Computed values

| Crystal | Functional | V spin moment [Bohr magnetons] |
|---|---|---|
| cubic GaV₄Se₈ | r2SCAN+D3 | 1.27 |